DFT results

r2SCAN predicts that hexagonal SmAuIn in No. 189 has an optical dielectric constant (real part, 633 nm) of 2.9 and an imaginary part of the dielectric function at 633 nm of 22.

r2SCAN gives tetragonal CrNi2Pt in No. 123 an optical dielectric constant (real part, 633 nm) of -5.4 and an imaginary part of the dielectric function at 633 nm of 45.

r2SCAN gives tetragonal NiPtZn2 in No. 139 an optical dielectric constant (real part, 633 nm) of -5.8 and an imaginary part of the dielectric function at 633 nm of 16.

r2SCAN predicts that Y2In9Sn in P4/mmm has an optical dielectric constant (real part, 633 nm) of -29 and an imaginary part of the dielectric function at 633 nm of 26.

r2SCAN gives TiFeZn in I4mm an optical dielectric constant (real part, 633 nm) of 6.6 and an imaginary part of the dielectric function at 633 nm of 23.

r2SCAN predicts that NiSc2N2 in I4/mmm has an optical dielectric constant (real part, 633 nm) of 2.4 and an imaginary part of the dielectric function at 633 nm of 6.1.

r2SCAN gives Mg10Zn3Ga3 in P-62m an optical dielectric constant (real part, 633 nm) of -30 and an imaginary part of the dielectric function at 633 nm of 24.

r2SCAN gives NbFeCoAl in F-43m an optical dielectric constant (real part, 633 nm) of 14 and an imaginary part of the dielectric function at 633 nm of 23.